First-principles data

cubic Ir4Zn3Ge (Im-3m, no. 229) / r²SCAN / crystal density 15.83 g/cm³ / cohesive energy 4.83 eV atom⁻¹ / density of states at the Fermi energy 0.238 per eV per atom
trigonal Mg2O(OH)2 (P-3m1, no. 164) / r2SCAN+D3 / crystal density 2.81 g/cm³ / decomposition energy ΔEd (compound minus competing phases) 27 meV per atom